When CMo$_2$ in P-3m1, #164 (biaxial ε$_∥$ = -1.5%, (10-10) plane) is calculated with HSE06, the calculated band gap is 0.00 eV. In the lab, unstrained CMo2 (phase not stated) shows a band gap of 0 eV (a metal, no gap).
When Se$_2$Cl$_2$ in P2$_1$/c, #14 is calculated with HSE06, the calculated band gap is 3.05 eV.
When C$_2$HgN$_2$Se$_2$ in C2/m, #12 is calculated with B1WC, the calculated band gap is 2.90 eV.
We ran r2SCAN+rVV10 on BaSbTe3 in P212121 and found that its calculated band gap is 0.48 eV.
When Al$_3$PAs$_2$ in I-4m2, #119 (biaxial ε$_∥$ = -0.8%, (110) plane) is calculated with HSE06, the calculated band gap is 2.06 eV.
When In$_2$AgLiTe$_4$ in I-42m, #121 is calculated with HSE06, the calculated band gap is 1.27 eV.
When hübnerite (manganese tungstate) is calculated with HSE06, the calculated band gap is 3.53 eV.
We ran HSE06 on GaO$_2$H$_2$Cl in P1, #1 and found that its calculated band gap is 4.78 eV.